Computed values

At the HSE level, MnRh6Ir in P4/mmm shows a computed E$_{gap}$ of 0.00 eV. According to r²SCAN, TiNi$_6$In in P$\bar{6}$m2 has an occupation n_5p per In atom of 2.7 and a band center ε_5p − E$_F$ of occupied In states of -4.08 eV. At the HSE level, As on the Al site in luzonite Ga$_3$AlAs$_4$ in P$\bar{4}$3m shows a zero-phonon line for electron capture in charge state +2 of 0.98 eV, a relaxation energy for electron capture in charge state +2 of 0.17 eV, a mean energy of the phonons coupled to electron capture by a center of charge +2 of 26 meV, a Huang–Rhys factor S (lower bound, electron capture, q = +2) of 6.4, a classical energy barrier to non-radiative electron capture by the defect in charge state +2 of 0.98 eV and an emission peak energy for radiative electron capture in charge state +2 of 0.81 eV. At the GGA-PBEsol level, CdZn$_3$O$_4$ in Cm shows a min. optical phonon freq. at Γ (imag. as negative) of 58.01 cm⁻¹. At the r²SCAN level, Ba3Ga2SnGe in Imm2 shows a density of states at the Fermi level of 0.32 per eV per atom. At the r2SCAN+rVV10 and HSE06 level, CuC2O2N2H10Cl2 in P-1 shows a highest polar longitudinal optical phonon frequency of 3392 cm⁻¹. At the r²SCAN level, Cr$_2$MnCo in P4mm shows an absorptive part ε$_2$ of the interband dielectric function averaged from 800 to 2500 nm of 29. At the r2SCAN+D3(BJ)-ATM level, ScAlO$_3$ in R$\bar{3}$c shows a min. optical phonon freq. at Γ (imag. as negative) of -200.7 cm⁻¹, a relative permittivity ε$_r$ (electronic contribution, averaged over directions) of 4.225, a polarization-averaged long-wavelength refractive index of 2.055 and an optical birefringence (extraordinary minus ordinary) of -0.092. At the r2SCAN+rVV10 level, CaLa$_3$Se$_4$ in Cmmm (remark: metallic, and in good metals electrons carry most of the heat) shows a Pugh's ductility index (B/G) of 1.87, a longitudinal sound velocity v$_L$ of 4.53 km s⁻¹, a transverse sound velocity of 2.53 km s⁻¹, an average speed of sound of 2.81 km s⁻¹, a Debye temperature T$_D$ of 277 K and a κ$_{ph}$,min of 0.58 W/(m K). At the r²SCAN level, Hf2PtCu3 in P4mm shows a G-modulus of 59.9 GPa, a Young's modulus of 160 GPa, a Poisson coefficient of 0.34, a ρ$_{calc}$ of 13.2 g/cm³, a B of 161 GPa and a universal anisotropy factor A$_U$ of 1.7. According to r²SCAN, Ba$_2$YCu$_2$CoO$_7$ in Pmmm has a net magnetization of 0.00 μB/atom. According to r²SCAN, wurtzite AlN in P63mc has a phonon thermal conductivity κ$_{ph}$ in the direction where it is highest, from the Boltzmann equation with r2SCAN at room temperature of 341.69 W/(m K). At the r²SCAN level, the (0 1 1) surface of orthorhombic Mo$_2$NiB$_2$ (outermost layer half a layer of Ni, subsurface MoB) shows a work function Φ of 4.57 eV. At the r²SCAN level, Sr$_2$Pt$_3$AgSn$_4$ in P$\bar{4}$m2 shows a computed E$_{gap}$ of 0.00 eV. According to r²SCAN, Hf$_2$FeSi in Cmcm has a volume magnetization μ$_{0M}$ of 0.12 T and a P(E$_F$) of 6 %. According to r²SCAN, CrMn$_4$Co$_{10}$Si$_5$ in R$\bar{3}$m has a mean atomic volume of 10.9 Å3/atom. At the r2SCAN+U+rVV10 level, TlFeCl3 in C2/m shows an abs(m$_{spin}$) on Fe (SOC) of 3.47 Bohr magnetons. According to HSE06 with spin–orbit coupling, electrons in Zn2GeO4 in P4122 has a Seebeck coefficient S at T = 900 K and doping concentration 1e+18 cm⁻³ of -473 μV K⁻¹, a Seebeck coefficient S at T = 900 K and doping concentration 1e+19 cm⁻³ of -278 μV K⁻¹ and a Seebeck coefficient S at T = 900 K and doping concentration 1e+20 cm⁻³ of -111 μV K⁻¹. At the DFT-LDA level, MgSiAs$_2$ in Pna2$_1$ shows a direction-averaged hole mass m$_h$ (harmonic mean) of 0.288 mₑ. At the r2SCAN with HSE06 band edges level, an O vacancy in C-type Lu$_2$O$_3$ shows a zero-phonon transition energy for hole capture by the q = +1 defect of 2.79 eV and an average phonon energy ⟨ħω⟩ for hole trapping at a defect of charge +1 of 43 meV. According to r²SCAN, Li$_2$Ba$_3$Si$_2$ in Pbcm has a mean atomic volume of 30.3 Å3/atom. At the r²SCAN level, Th$_3$PN$_3$ in R$\bar{3}$ shows an ab-plane effective electron mass of 0.53 mₑ and a m$_e$* along c of 0.44 mₑ. According to r2SCAN+D3(BJ), a two-dimensional crystal of Ga$_2$TeS in P6$_3$mc (2 ML) has a cleaving energy of 0.29 J/m2. At the r²SCAN level, BaNb$_2$V$_2$O$_{11}$ in R$\bar{3}$m (remark: has imaginary modes; without LO-TO splitting) shows a highest Γ-point phonon frequency of 1021 cm⁻¹. According to r²SCAN, Ca$_2$Zn$_3$Al in Fmmm has a R(450 nm) of 59 %, a R(550 nm) of 67 %, a R(633 nm) of 72 % and a R(650 nm) of 76 %. At the r2SCAN with HSE06 band edges level, a vanadium vacancy in InVO$_4$-V (remark: further charges may be stable) shows an unpaired-electron count n$_{unp}$ at a net charge of +3 of 2, an unpaired-electron count n$_{unp}$ at a net charge of +2 of 1, an unpaired-electron count n$_{unp}$ at a net charge of +1 of 0.00, an unpaired-electron count n$_{unp}$ at a net charge of 0 of 1, an unpaired-electron count n$_{unp}$ at a net charge of -1 of 0.00 and an unpaired-electron count n$_{unp}$ at a net charge of -5 of 0.00. According to r²SCAN, a self-trapped hole (STH) in La$_4$Al$_2$O$_9$ in P2$_1$/c has an energy gain of the trapped state over the delocalized state of 0.65 eV, an E$_t$ − E$_v$ of 1.91 eV and a distortion energy E$_{dist}$ of 1.26 eV. According to r²SCAN, CaIrPdSn$_2$ in P4/nmm has a R(450 nm) of 43 %, a R(550 nm) of 56 %, a R(633 nm) of 65 % and a R(650 nm) of 67 %. According to HSE, (NH$_4$)$_2$MnCl$_6$ in I4/m has a computed E$_{gap}$ of 1.90 eV. According to r2SCAN+U, scaled to measurement, Mg27Te17Se6S4 in F-43m has an E$_{em}$(Mn²⁺) from r²SCAN+U of 2.67 eV. At the r2SCAN+rVV10 with HSE06 band edges level, a K vacancy in α-NaFeO2-type KBiS$_2$ (growth conditions most conducive to defect formation) shows a defect formation energy ΔH$_D$,q (q = +3, E$_F$ = E$_V$) of -1.39 eV and a defect formation energy ΔH$_D$,q (q = -1, E$_F$ = E$_V$) of 1.38 eV. According to r2SCAN+U, Cs4UGe8O20 in P21/c has a mean Cs Bader volume of 38.3 Å^3, a mean U Bader volume of 17.2 Å^3, a mean Ge Bader volume of 7.7 Å^3 and a mean O Bader volume of 16.9 Å^3.